We ran DFT-LDA on Ga₂InBP₄ (space group No. 160) and found that its unit-cell volume (hexagonal axes) is 451.2 Å³, its number of atoms in the cell is 24 and its volume per atom is 18.80 Å³.

We ran r2SCAN meta-GGA on NaOH (space group No. 62) and found that its unit-cell volume is 118.6 Å³, its number of formula units Z is 4 and its volume per atom is 9.880 Å³.

We ran rev-vdW-DF2 on GaHfS (space group No. 129) and found that its unit-cell volume is 104.5 Å³ and its number of atoms in the cell is 6.

We ran r2SCAN meta-GGA on In₈Sr (space group No. 139) and found that its unit-cell volume is 493.6 Å³ and its number of atoms in the cell is 18.

We ran DFT (PBEsol) on SrPb4Se4S (space group Immm) and found that its unit-cell volume (Z = 2) is 562.0 Å³.

We ran r2SCAN+rVV10 on AgCuPO4 (space group P-1) and found that its unit-cell volume (14 atoms) is 172.9 Å³.

We ran optPBE-vdW on Ti2MoGe2Si4 (space group C222) and found that its unit-cell volume (Z = 2) is 266.1 Å³.

When Ga₃ScO₃ (space group No. 12) is calculated with r2SCAN meta-GGA, the unit-cell volume (84 atoms) is 1194 Å³ and the volume per atom is 14.21 Å³.

When AuCa₂NaO₄ (space group No. 83) is calculated with r2SCAN meta-GGA, the unit-cell volume is 108.2 Å³ and the number of atoms in the cell is 8.

When BaPdI₄O₁₂ (space group No. 1) is calculated with r2SCAN+rVV10, the unit-cell volume is 288.0 Å³, the number of atoms in the cell is 18 and the volume per atom is 16.00 Å³.

When FeOsSb₃As (space group No. 6) is calculated with DFT (PBEsol), the unit-cell volume (6 atoms) is 115.1 Å³.

When LiWO2(AsO4) (space group Pna21) is calculated with r2SCAN meta-GGA, the unit-cell volume is 410.8 Å³ and the number of atoms in the cell is 36.

We ran HSE06 hybrid DFT on CaRuO4 (space group I41/amd) and found that its unit-cell volume is 357.6 Å³ and its number of formula units Z is 4.

We ran r2SCAN meta-GGA on Pb₄LiCs₃ (space group No. 63) and found that its unit-cell volume is 1379 Å³ and its number of formula units Z is 4.

When GaMn₂Ge (space group No. 225) is calculated with HSE06 hybrid DFT, the unit-cell volume (Z = 4) is 275.2 Å³.

We ran DFT (PBE) on HgSe (space group No. 205) and found that its unit-cell volume (Z = 8) is 444.2 Å³.